PBEsol+DMFT at 600 K with a fixed double counting predicts that TaMn3 (space group Fm-3m) (double counting: fixed, bands: pbesol, kelvin: 600) has a spectral weight on magnetic ions normalised to the total at the poorer edge of the DMFT energy gap, assigned 0 if there is no gap or a broad band sets it of 0.00 % and a DMFT lasting moment m averaged over the Mn sites of 2.14 Bohr magnetons.

r2SCAN+DMFT at 600 K with a fixed double counting predicts that triclinic NbFe₂C₂ (niobium iron carbide) (space group P1̄, no. 2) (double counting: fixed, bands: r2scan, kelvin: 600) has a spectral weight on magnetic ions normalised to the total at the poorer edge of the DMFT energy gap, assigned 0 if there is no gap or a broad band sets it of 0.00 %.

PBEsol+DMFT at 600 K with a fixed double counting predicts that La2Rh5B4 (space group Fmmm) has a spectral weight on magnetic ions normalised to the total at the poorer edge of the DMFT energy gap, assigned 0 if there is no gap or a broad band sets it of 0.00 %.

r2SCAN+DMFT at 600 K with a fixed double counting predicts that CoSe2 (space group P-3m1) (double counting: fixed, bands: r2scan, kelvin: 600) has a spectral weight on magnetic ions normalised to the total at the poorer edge of the DMFT energy gap, assigned 0 if there is no gap or a broad band sets it of 0.00 %.

PBEsol+DMFT at 600 K with a fixed double counting predicts that tetragonal Ni₂Pd₄Te (nickel palladium telluride) (space group P4/mmm, no. 123) (double counting: fixed, bands: pbesol, kelvin: 600) has a spectral weight on magnetic ions normalised to the total at the poorer edge of the DMFT energy gap, assigned 0 if there is no gap or a broad band sets it of 0.00 %.

r2SCAN+DMFT at 600 K with a fixed double counting gives Ta5NbC4 (space group C2/m) a spectral weight on magnetic ions normalised to the total at the poorer edge of the DMFT energy gap, assigned 0 if there is no gap or a broad band sets it of 0.00 %.

r2SCAN+DMFT at 600 K with a fixed double counting predicts that Fe4Ni (space group Fmmm) has a spectral weight on magnetic ions normalised to the total at the poorer edge of the DMFT energy gap, assigned 0 if there is no gap or a broad band sets it of 0.00 % and a DMFT lasting moment m averaged over the Fe sites of 1.88 Bohr magnetons.

r2SCAN+DMFT at 600 K gives triclinic Cu₃O₄ (copper oxide) (space group P1̄, no. 2) a spectral weight on magnetic ions normalised to the total at the poorer edge of the DMFT energy gap, assigned 0 if there is no gap or a broad band sets it of 0.00 %.

r2SCAN+DMFT at 600 K with a fixed double counting gives V3Mn2C4 (space group P-3m1) (double counting: fixed, bands: r2scan, kelvin: 600) a spectral weight on magnetic ions normalised to the total at the poorer edge of the DMFT energy gap, assigned 0 if there is no gap or a broad band sets it of 0.00 %.

PBEsol+DMFT at 600 K with a fixed double counting gives LaCo4Ge6 (space group I-42m) a spectral weight on magnetic ions normalised to the total at the poorer edge of the DMFT energy gap, assigned 0 if there is no gap or a broad band sets it of 0.00 %.

PBEsol+DMFT at 300 K with a fixed double counting gives orthorhombic LiCa₆Ni₅N₆ (lithium calcium nickel nitride) (space group Pmmm, no. 47) (double counting: fixed, bands: pbesol, kelvin: 300) a spectral weight on magnetic ions normalised to the total at the poorer edge of the DMFT energy gap, assigned 0 if there is no gap or a broad band sets it of 0.00 %.

PBEsol+DMFT at 300 K with a fixed double counting gives orthorhombic ZrMnB₄ (zirconium manganese boride) (space group Pbam, no. 55) (double counting: fixed, bands: pbesol, kelvin: 300) a spectral weight on magnetic ions normalised to the total at the poorer edge of the DMFT energy gap, assigned 0 if there is no gap or a broad band sets it of 0.00 %.

r2SCAN+DMFT at 600 K with a fixed double counting predicts that eta-Ti₄Cu₂O has a spectral weight on magnetic ions normalised to the total at the poorer edge of the DMFT energy gap, assigned 0 if there is no gap or a broad band sets it of 0.00 %.

r2SCAN+DMFT at 600 K with a fixed double counting gives tetragonal intermetallic Sc₄Co₂Pd₅Sn₄ (space group P4̄2m, no. 111) (double counting: fixed, bands: r2scan, kelvin: 600) a spectral weight on magnetic ions normalised to the total at the poorer edge of the DMFT energy gap, assigned 0 if there is no gap or a broad band sets it of 0.00 %.

r2SCAN+DMFT at 600 K with a fixed double counting predicts that Li2Nb2Fe3CoP4 (space group P-42m) (double counting: fixed, bands: r2scan, kelvin: 600) has a spectral weight on magnetic ions normalised to the total at the poorer edge of the DMFT energy gap, assigned 0 if there is no gap or a broad band sets it of 0.00 %.

PBEsol+DMFT at 600 K with a fixed double counting predicts that cubic intermetallic Co₇Ni (space group Fm3̄m, no. 225) (double counting: fixed, bands: pbesol, kelvin: 600) has a spectral weight on magnetic ions normalised to the total at the poorer edge of the DMFT energy gap, assigned 0 if there is no gap or a broad band sets it of 0.00 %.